compound; space group; method; ΔE_f [eV/atom]
TiScCaBaO6; F-43m; HSE06 hybrid DFT; -3.0
CdCeCsSe3; Cmcm; r²SCANh; -1.7
Mg2PtAl6; P-3m1; r2SCAN meta-GGA; -0.3
RuV5; P4/mmm; RPA@r²SCAN; -0.2